Simulation summary

sursassite (Mn₂Al₃Si₃O₁₁(OH)₃)
functional: r2SCAN+D3
remark: D3 may have made this false; in its own antiferromagnetic order
net magnetic moment: 0.00 μB per formula unit

CoNi2Pd3 (R32)
functional: OFR2
remark: another spin order may be lower
net magnetic moment: 4.41 μB per formula unit

Li₅AlH₈ (Cmmm, orthorhombic)
functional: DFT (r2SCAN)
net magnetic moment: 0.00 μB per formula unit

GdTaO₄ (P2/c, monoclinic)
functional: hybrid DFT (HSE06)
remark: other calculations of this phase find no net moment
net magnetic moment: 7.00 μB per formula unit